DFT (r2SCAN) run on tetragonal Eu2MoO4(AsO4) in No. 82 finished: calculated whole band gap of the insulating spin = 3.64 eV